r²SCAN gives La₂CuSiAl₆ [P4mm, No. 99] a unit cell volume of 199.0 Å³ and a number of atoms in the cell of 10.
PET-OMat-S (machine-learned potential) gives 2H-CuYO₂ [P6₃/mmc, No. 194] a cell volume of 124.5 Å³ and a number of atoms in the cell of 8.
optB88-vdW predicts that AlIn₂PSb₂ [Cm, No. 8] has a volume of the conventional unit cell of 736.7 Å³ and a number of atoms in the cell of 24.
PET-MAD (a learned potential that was trained on r2SCAN), at its own relaxed structure and not DFT's predicts that Heusler Pd2HfAl [Fm-3m] has a unit-cell volume of 259.8 Å³ and a number of atoms in the cell of 16.